crystal & space group & theory & remark & result \\
\hline
CuAl2AsS2 & I-4m2 & DFT-HSE06 & - & unit-cell volume 240.4 Å³; number of atoms in the cell 12 \\
Sc5ZrN4 & C2/m & DFT-r2SCAN & - & unit cell volume (20 atoms) 281.8 Å³ \\
NiSiN2 & P3m1 & DFT-PBEsol & - & unit cell volume 38.92 Å³; number of formula units Z 1 \\
TiZrSe6 & P-1 & r2SCAN+D3(BJ) & - & unit cell volume 364.8 Å³; number of formula units Z 2 \\
Mn4CuFeO8 & F-43m & DFT-PBEsol & not the ground state & unit cell volume 539.1 Å³; number of atoms in the cell 56 \\
PdNi & C2/m & DFT-r2SCAN & - & unit-cell volume 103.3 Å³; number of atoms in the cell 8; volume per atom 12.91 Å³ \\
AgBS2 & C2/c & r2SCAN+rVV10 & - & unit-cell volume 294.6 Å³; number of formula units Z 4 \\
LaAlO3 & C2/c & PBEsol+D3 & - & unit-cell volume (40 atoms) 564.8 Å³ \\
HfMgGdRb3O6 & C2 & DFT-r2SCAN & - & unit-cell volume (Z = 2) 375.1 Å³ \\
NaLiC12 & Immm & DFT-r2SCAN & - & volume of the unit cell 264.0 Å³; number of formula units Z 2; volume per atom 9.430 Å³ \\
Cu2GeSeTe2 & Cmc21 & DFT-r2SCAN & - & unit cell volume (Z = 4) 600.8 Å³ \\
Au2V & C2/m & DFT-r2SCAN & - & volume of the unit cell (12 atoms) 193.5 Å³ \\